Computed values

- AuSn4 with Zn on 3 of 16 Sn sites: r²SCAN (remark: it fails the test of stability) volume change on forming from the elements 3.50 %, heat of formation -0.0642 eV/atom, energy above competing phases 0.049 eV/atom
- Cu₇In₃ with platinum occupying 14 out of 28 copper sites and lead occupying 5 out of 12 indium sites: r²SCAN (remark: it fails the test of stability) volume change on forming from the elements -7.96 %, heat of formation -0.240 eV/atom, energy above competing phases 0.081 eV/atom
- Pt-doped Ni₃Al₄ (Pt on 10/24 Ni sites): r²SCAN volume change on forming from the elements -2.87 %, heat of formation -0.813 eV/atom, energy above competing phases 0.037 eV/atom
- Ni3In with Ag on 9 of 18 Ni sites and Pb on 2 of 6 In sites: r²SCAN (remark: it fails the test of stability) volume change on forming from the elements -8.73 %, heat of formation 0.1049 eV/atom, energy above competing phases 0.1791 eV/atom
- Bi-doped Au₈Al₃ (Bi on 4/12 Al sites): r²SCAN (remark: it fails the test of stability) volume change on forming from the elements -2.80 %, heat of formation -0.135 eV/atom, energy above competing phases 0.059 eV/atom
- Al-doped Au₂Bi (Al on 1/8 Bi sites): r²SCAN (remark: it fails the test of stability) volume change on forming from the elements -8.11 %, heat of formation 0.0464 eV/atom, energy above competing phases 0.090 eV/atom
- Ag-doped CuGa₂ (Ag on 1/7 Cu sites): r²SCAN volume change on forming from the elements -7.62 %, heat of formation -0.0518 eV/atom, energy above competing phases 0.0161 eV/atom
- pure NiBi₃: r²SCAN volume change on forming from the elements -8.64 %, heat of formation 10.00 kJ/mol, energy above competing phases 10.0 kJ/mol, Young's modulus 25.3 GPa, bulk modulus 22 GPa, shear modulus 10 GPa
- Ni5Sb2 with Zn on 10 of 20 Ni sites and In on 2 of 8 Sb sites: r²SCAN (remark: it fails the test of stability) volume change on forming from the elements -12.0 %, heat of formation -0.0962 eV/atom, energy above competing phases 0.13 eV/atom
- pure AuGa₂: r²SCAN volume change on forming from the elements 1.47 %, heat of formation -65.1 kJ/mol, energy above competing phases -23.1 kJ/mol
- pure Pd₂In₃: r²SCAN volume change on forming from the elements -8.15 %, heat of formation -270.75 kJ/mol, energy above competing phases -20.70 kJ/mol, Young's modulus 116.700 GPa, bulk modulus 106.0 GPa, shear modulus 44.3 GPa
- pure Ni₂Al₃: r²SCAN volume change on forming from the elements -1.73 %, heat of formation -309.30 kJ/mol, energy above competing phases -12.45 kJ/mol, Young's modulus 244.400 GPa, bulk modulus 145.4 GPa, shear modulus 100.200 GPa
- Ni₂In₃ with zinc occupying 4 out of 8 nickel sites and bismuth occupying 5 out of 12 indium sites: r²SCAN (remark: it fails the test of stability) volume change on forming from the elements -6.06 %, heat of formation -0.0138 eV/atom, energy above competing phases 0.12 eV/atom
- Ag₉In₄ with zinc occupying 4 out of 36 silver sites and antimony occupying 5 out of 16 indium sites: r²SCAN (remark: it fails the test of stability) volume change on forming from the elements -4.74 %, heat of formation 0.0090 eV/atom, energy above competing phases 0.0827 eV/atom
- CuAl₂ with gold occupying 3 out of 8 copper sites and bismuth occupying 6 out of 16 aluminum sites: r²SCAN (remark: it fails the test of stability) volume change on forming from the elements -1.98 %, heat of formation 0.00249 eV/atom, energy above competing phases 0.27 eV/atom
- Sb-doped Cu₄Al (Sb on 1/4 Al sites): r²SCAN volume change on forming from the elements -3.51 %, heat of formation -0.0602 eV/atom, energy above competing phases 0.061 eV/atom
- NiIn with palladium occupying 2 out of 12 nickel sites and lead occupying 2 out of 12 indium sites: r²SCAN volume change on forming from the elements -7.07 %, heat of formation -0.2269 eV/atom, energy above competing phases 0.0198 eV/atom
- Al-doped CuSn (Al on 2/10 Sn sites): r²SCAN (remark: it fails the test of stability) volume change on forming from the elements -2.86 %, heat of formation -0.0444 eV/atom, energy above competing phases 0.059 eV/atom
- Ni-doped AuSn (Ni on 5/10 Au sites): r²SCAN volume change on forming from the elements -6.09 %, heat of formation -0.260 eV/atom, energy above competing phases -0.027 eV/atom
- pure Pt₃Ga₇: r²SCAN volume change on forming from the elements -5.59 %, heat of formation -539 kJ/mol, energy above competing phases 7.7 kJ/mol, Young's modulus 158 GPa, bulk modulus 130 GPa, shear modulus 61 GPa
- Pd₂Ga with nickel occupying 2 out of 16 palladium sites and zinc occupying 2 out of 8 gallium sites: r²SCAN volume change on forming from the elements -9.37 %, heat of formation -0.5516 eV/atom, energy above competing phases 0.0396 eV/atom
- In-doped Au₈Al₃ (In on 5/12 Al sites): r²SCAN volume change on forming from the elements -3.66 %, heat of formation -0.219 eV/atom, energy above competing phases 0.0079 eV/atom
- Cu7In3: r²SCAN volume change on forming from the elements -9.40 %, heat of formation -36.6 kJ/mol, energy above competing phases -15.3 kJ/mol
- pure AuAl: r²SCAN volume change on forming from the elements 2.63 %, heat of formation -78.10 kJ/mol, energy above competing phases -0.76 kJ/mol
- Cu₃Sn with gold occupying 15 out of 30 copper sites and indium occupying 5 out of 10 tin sites: r²SCAN volume change on forming from the elements -6.42 %, heat of formation -0.0673 eV/atom, energy above competing phases 0.065 eV/atom
- Ni3Sn2 with Au on 6 of 12 Ni sites and Al on 4 of 8 Sn sites: r²SCAN (remark: it fails the test of stability) volume change on forming from the elements -4.69 %, heat of formation -0.279 eV/atom, energy above competing phases 0.089 eV/atom
- Cu₂Al₃ with gold occupying 1 out of 8 copper sites and indium occupying 6 out of 12 aluminum sites: r²SCAN (remark: it fails the test of stability) volume change on forming from the elements -1.70 %, heat of formation -0.0828 eV/atom, energy above competing phases 0.1177 eV/atom
- Cu₁₀Sn₃ with gold occupying 2 out of 20 copper sites and zinc occupying 3 out of 6 tin sites: r²SCAN (remark: it fails the test of stability) volume change on forming from the elements -4.08 %, heat of formation -0.0258 eV/atom, energy above competing phases 0.034 eV/atom
- AuSn₂ with nickel occupying 2 out of 8 gold sites and lead occupying 2 out of 16 tin sites: r²SCAN volume change on forming from the elements 0.359 %, heat of formation -0.142 eV/atom, energy above competing phases 0.032 eV/atom
- AuSn2 with Zn on 8 of 16 Sn sites: r²SCAN (remark: it fails the test of stability) volume change on forming from the elements 4.72 %, heat of formation -0.121 eV/atom, energy above competing phases 0.061 eV/atom
- Pt2Sn3 with Co on 1 of 8 Pt sites and Al on 6 of 12 Sn sites: r²SCAN (remark: it fails the test of stability) volume change on forming from the elements -0.992 %, heat of formation -0.712 eV/atom, energy above competing phases 0.069 eV/atom
- pure PtBi: r²SCAN volume change on forming from the elements -11.7 %, heat of formation -53.6 kJ/mol, energy above competing phases -13.6 kJ/mol, Young's modulus 88.8 GPa, bulk modulus 119 GPa, shear modulus 32 GPa